At the r2SCAN+rVV10, harmonic level, monoclinic LaGaTe2 in P21/m, #11 (element: Ga) shows a lowest optical phonon at Γ (negative if imaginary) by r2SCAN of 54 cm⁻¹, a highest phonon at Γ without the LO shift by r2SCAN of 189 cm⁻¹, a lowest phonon among the waves that double the cell (negative if imaginary) by r2SCAN of 31 cm⁻¹, a most imaginary phonon (negative, or 0 if there is none) by r2SCAN of 0 cm⁻¹, a top of the phonon spectrum by r2SCAN of 197 cm⁻¹ and a mean phonon frequency by r2SCAN of 99 cm⁻¹.

According to r2SCAN+rVV10, harmonic, monoclinic IrSb2 in P21/c, #14 (element: Sb) has a lowest optical phonon at Γ (negative if imaginary) by r2SCAN of 74 cm⁻¹, a highest phonon at Γ without the LO shift by r2SCAN of 237 cm⁻¹, a lowest phonon among the waves that double the cell (negative if imaginary) by r2SCAN of 51 cm⁻¹, a most imaginary phonon (negative, or 0 if there is none) by r2SCAN of 0 cm⁻¹, a top of the phonon spectrum by r2SCAN of 239 cm⁻¹ and a mean phonon frequency by r2SCAN of 154 cm⁻¹.

At the r2SCAN, harmonic level, tetragonal Li2MgZrO4 in I-4m2, #119 shows a lowest optical phonon at Γ (negative if imaginary) by r2SCAN of -85 cm⁻¹, a highest phonon at Γ without the LO shift by r2SCAN of 546 cm⁻¹, a lowest phonon among the waves that double the cell (negative if imaginary) by r2SCAN of -114 cm⁻¹, a most imaginary phonon (negative, or 0 if there is none) by r2SCAN of -114 cm⁻¹ and a top of the phonon spectrum by r2SCAN of 782 cm⁻¹.

At the r2SCAN, harmonic level, hexagonal CsC6 in P6/mmm, #191 shows a lowest optical phonon at Γ (negative if imaginary) by r2SCAN of 53 cm⁻¹, a highest phonon at Γ without the LO shift by r2SCAN of 1396 cm⁻¹, a lowest phonon among the waves that double the cell (negative if imaginary) by r2SCAN of 17 cm⁻¹, a most imaginary phonon (negative, or 0 if there is none) by r2SCAN of 0 cm⁻¹, a top of the phonon spectrum by r2SCAN of 1503 cm⁻¹ and a mean phonon frequency by r2SCAN of 763 cm⁻¹.

According to r2SCAN, harmonic, orthorhombic MgSnO2F2 in Pmmm, #47 (element: Sn) has a lowest optical phonon at Γ (negative if imaginary) by r2SCAN of 76 cm⁻¹, a highest phonon at Γ without the LO shift by r2SCAN of 771 cm⁻¹, a lowest phonon among the waves that double the cell (negative if imaginary) by r2SCAN of 45 cm⁻¹, a most imaginary phonon (negative, or 0 if there is none) by r2SCAN of 0 cm⁻¹, a top of the phonon spectrum by r2SCAN of 776 cm⁻¹ and a mean phonon frequency by r2SCAN of 347 cm⁻¹.

At the r2SCAN, harmonic level, orthorhombic dicobalt phosphide shows a lowest optical phonon at Γ (negative if imaginary) by r2SCAN of 113 cm⁻¹, a highest phonon at Γ without the LO shift by r2SCAN of 475 cm⁻¹, a lowest phonon among the waves that double the cell (negative if imaginary) by r2SCAN of 73 cm⁻¹, a most imaginary phonon (negative, or 0 if there is none) by r2SCAN of 0 cm⁻¹, a top of the phonon spectrum by r2SCAN of 489 cm⁻¹ and a mean phonon frequency by r2SCAN of 263 cm⁻¹.